DFT results

[DFT-LDA] Ag2CuAl5 (Cmmm, orthorhombic): DOS within ~0.2 eV of EF = 0.324 states/eV per atom